Computed values

compound & symmetry & theory & compression modulus [GPa] & experimental value \\
\hline
Sc3Hf2TaN6 & C2/m & r²SCAN & 255 & - \\
LaScPd2SnTe & P-4m2 & PBEsol & 89 & - \\
YAG (YAG) & Ia-3d, cubic & SCAN & 189 & bulk modulus = 180 GPa \\
NbBrCl & P3m1, trigonal & rVV10 & 42 & - \\
Cd5TeSe4 & P3m1 & r²SCAN+rVV10 & 51 & - \\
Rh4ThCa & F-43m, cubic & r²SCAN & 159 & - \\
Mg2K3H7 & I4/mmm, tetragonal & r²SCAN & 28 & - \\
chalcopyrite CuBSe2 & I-42d, tetragonal & PBEsol & 101 & - \\